1. Sr6CdHfB6O18 (space group R-3): HSE06 unit cell volume (hexagonal axes) 1225 Å³, number of formula units Z 3
2. Al4P3As (space group Amm2): PBEsol unit cell volume 675.3 Å³, number of formula units Z 4
3. Ni3Pt6NbSc2 (space group C2/m): HSE06 unit cell volume 348.9 Å³, number of formula units Z 2
4. GdBa2CsSe4 (space group Cmcm): r2SCAN+rVV10 unit cell volume (32 atoms) 1148 Å³
5. ZrTaSiGe (space group Pmmm): revTPSS unit cell volume (Z = 1) 68.06 Å³
6. Cd26BaOS26 (space group Fm-3m): r2SCANh unit cell volume (216 atoms) 4372 Å³, volume per atom 20.24 Å³
7. ErZr2Ga4 (space group I4/mmm): PBEsol unit cell volume (Z = 2) 271.2 Å³, volume per atom 19.37 Å³
8. PbGeS2 (space group P21/m): vdW-DF3-opt2 unit cell volume 188.2 Å³, number of formula units Z 2
9. Pd5As3 (space group P3121): r2SCAN+rVV10 unit cell volume 391.4 Å³, number of formula units Z 3, volume per atom 16.31 Å³
10. Ir4Ge5 (space group P-4c2): r2SCAN unit cell volume (Z = 4) 585.0 Å³, volume per atom 16.25 Å³
11. Ga2In5As2Sb5 (space group R3m): PBEsol unit cell volume (hexagonal axes, 42 atoms) 1305 Å³
12. Zr2Se3Te (space group P-3m1): LDA unit cell volume (12 atoms) 299.9 Å³, volume per atom 24.99 Å³
13. Cd3Ca2SrSe6 (space group C2): MS-B86bl unit cell volume (Z = 2) 627.9 Å³
14. Fe2Ge2O7 (space group C2/m): HSE06 unit cell volume 254.1 Å³, number of formula units Z 2
15. GeSiS4 (space group I-4): r2SCAN unit cell volume 280.4 Å³, number of atoms in the cell 12, volume per atom 23.37 Å³
16. ReSnS2Se2 (space group P3m1): r2SCAN+rVV10 unit cell volume 129.9 Å³, number of atoms in the cell 6, volume per atom 21.65 Å³
17. ZnIr2Hf (space group Fm-3m): PBE unit cell volume 252.3 Å³, number of formula units Z 4
18. Ag2YSi2 (space group Fmmm): MACE-MPA-0 (machine-learned potential) unit cell volume (Z = 4) 374.5 Å³, volume per atom 18.72 Å³
19. Sc2MgC2 (space group P-3m1): PET-OMat-S (machine-learned potential) unit cell volume 67.62 Å³, number of formula units Z 1
20. W2BC2 (space group Imm2): r2SCAN unit cell volume (Z = 2) 93.69 Å³, volume per atom 9.369 Å³
21. Sn2HfS5Se (space group Cm): r2SCAN+D3(BJ) unit cell volume (18 atoms) 424.2 Å³
22. Th2BrCl7 (space group Imm2): r2SCAN+rVV10 unit cell volume 715.0 Å³, number of formula units Z 2
23. W6Si3CN2 (space group P2): r2SCAN unit cell volume 155.2 Å³, number of atoms in the cell 12
24. K2CuPu3O12 (space group C2/m): r2SCAN unit cell volume 585.7 Å³, number of formula units Z 2
25. Zn2PbO4 (space group Cmmm): SevenNet-0 (machine-learned potential) unit cell volume (14 atoms) 184.4 Å³
26. SrNaP (space group P-62m): r2SCAN+rVV10 unit cell volume (9 atoms) 225.4 Å³
27. NaK3Ge4 (space group Cmcm): r2SCAN unit cell volume (32 atoms) 984.3 Å³, volume per atom 30.76 Å³
28. In2NaKTe4 (space group I422): PBEsol unit cell volume 506.6 Å³, number of formula units Z 2
29. thiogallate-type Al2CdS4: SCAN unit cell volume 315.4 Å³, number of atoms in the cell 14, volume per atom 22.53 Å³
30. Bi3Cd4K (space group P4/mmm): PBEsol unit cell volume (Z = 1) 249.6 Å³
31. CdHg2Mg3 (space group Pmma): r2SCAN unit cell volume (12 atoms) 248.2 Å³
32. B2 CdSc: RPBE unit cell volume 46.22 Å³, number of atoms in the cell 2